{"compound": "hexagonal Ru (101̄0) deposited on orthorhombic SrBi₂Ta₂O₉ (110)", "method": "r²SCAN+rVV10", "shortest nearest-neighbour distance across the interface [Å]": 2.04, "interface dipole potential [eV]": 0.648}
{"compound": "orthorhombic Ni₂Ge (101) deposited on rhombohedral InGaZnO₄ (112̄0)", "method": "r²SCAN+rVV10", "shortest nearest-neighbour distance across the interface [Å]": 1.92, "interface dipole potential [eV]": 0.53}
{"compound": "Fm-3m Au(100) on R-3m RbLaS2(10-14), fit 3", "method": "r²SCAN+rVV10", "shortest nearest-neighbour distance across the interface [Å]": 2.46, "interface dipole potential [eV]": 2.00}
{"compound": "hexagonal ZnS (0001)A [4H polytype] deposited on fluorite CaF₂ (111)", "method": "r²SCAN+rVV10", "shortest nearest-neighbour distance across the interface [Å]": 2.04, "interface dipole potential [eV]": 0.95}
{"compound": "cubic RuAl (110) deposited on cubic RbI (110)", "method": "r²SCAN+rVV10", "shortest nearest-neighbour distance across the interface [Å]": 2.85, "interface dipole potential [eV]": 2.09}
{"compound": "rock-salt HoAs (100) deposited on orthorhombic Ba₂ZnAs₂ (110)", "method": "r²SCAN+rVV10", "shortest nearest-neighbour distance across the interface [Å]": 3.41, "interface dipole potential [eV]": 1.58}
{"compound": "orthorhombic ZrGe₂ (010) deposited on cubic CaSe (100)", "method": "r²SCAN+rVV10", "shortest nearest-neighbour distance across the interface [Å]": 2.59, "interface dipole potential [eV]": 1.10}
{"compound": "tetragonal BiOF (001) deposited on cubic Si (100)", "method": "r²SCAN+rVV10", "shortest nearest-neighbour distance across the interface [Å]": 1.78, "interface dipole potential [eV]": -1.75}
{"compound": "hexagonal WC (112̄0) deposited on chalcopyrite AgGaTe₂ (101)", "method": "r²SCAN+rVV10", "shortest nearest-neighbour distance across the interface [Å]": 2.02, "interface dipole potential [eV]": -0.0648}
{"compound": "hexagonal Ti₂AlC (0001) deposited on orthorhombic Ca₂Ga₂O₅ (010), fit 2", "method": "r²SCAN+rVV10", "shortest nearest-neighbour distance across the interface [Å]": 1.94, "interface dipole potential [eV]": 1.20}
{"compound": "CsCl-type NdZn (100) deposited on monoclinic HfZrO₄ (001) [ferroelectric hafnia (100)]", "method": "r²SCAN+rVV10", "shortest nearest-neighbour distance across the interface [Å]": 2.36, "interface dipole potential [eV]": -0.97}
{"compound": "hexagonal Ta₄AlC₃ (0001) deposited on tetragonal CuInSe₂ (110)", "method": "r²SCAN+rVV10", "shortest nearest-neighbour distance across the interface [Å]": 2.60, "interface dipole potential [eV]": 0.17}
{"compound": "P-43m Cu3NbS4(110) on Fd-3m Si(110), fit 3", "method": "r²SCAN+rVV10", "shortest nearest-neighbour distance across the interface [Å]": 2.20}
{"compound": "cubic ThN (100) deposited on tetragonal BAsO₄ (100)", "method": "r²SCAN+rVV10", "shortest nearest-neighbour distance across the interface [Å]": 2.29, "interface dipole potential [eV]": -3.33}
{"compound": "fcc Cu (111) deposited on trigonal SrGeTeO₆ (112̄2), fit 2", "method": "r²SCAN+rVV10", "shortest nearest-neighbour distance across the interface [Å]": 1.96, "interface dipole potential [eV]": -0.0281}
{"compound": "hexagonal YGa₂ (0001) deposited on monoclinic V₂O₅ (001)", "method": "r²SCAN+rVV10", "shortest nearest-neighbour distance across the interface [Å]": 2.19, "interface dipole potential [eV]": -3.37}